| Formula | Symmetry | Theory | Result |
|---|---|---|---|
| Mg6Rh2Au | P-3m1, no. 164 | r²SCAN | conventional cell volume 153.8 Å³; number of atoms in the cell 9; volume per atom 17.09 Å³ |
| Ir2ZnAl | P4/mmm, no. 123 | PBEsol | conventional cell volume 53.37 Å³; number of atoms in the cell 4 |
| Sc3Al8Ge | Pmmm, no. 47 | r²SCAN | conventional cell volume (12 atoms) 204.7 Å³; volume per atom 17.06 Å³ |
| LaAgZnAs2 | P3m1 | r²SCAN+rVV10 | conventional cell volume (Z = 1) 112.4 Å³ |
| BaNi2Cl6 | Fd-3m, no. 227 | r²SCAN+U | conventional cell volume 1828 Å³; number of formula units Z 8 |
| InGaSe2 | C2/m, no. 12 | MACE-MPA-0+D3(BJ) (machine-learned potential) | conventional cell volume 886.0 Å³; number of formula units Z 8 |
| TcCuAl2 | Fm-3m, no. 225 | r²SCAN | conventional cell volume (16 atoms) 212.3 Å³ |
| Ta2Mo2O11 | R-3m | PBE+D3(BJ) | conventional cell volume (hexagonal axes) 705.6 Å³; number of formula units Z 3 |